DFT results

Formula & Space group & Case & Method & Remark & Result \\
\hline
Mo$_{3}$Al$_{8}$ & C2/m & dilute Si solute & DFT-r2SCAN & it replaces Al & heat of solution at saturation 0.27 eV; change of volume -2.8 Å³ per solute atom \\
D03 Fe$_{3}$Si & - & dilute Cr solute & DFT-r2SCAN & it replaces Fe & heat of solution at saturation 0.09 eV; change of volume 1.1 Å³ per solute atom; solute moment -2.6 μB \\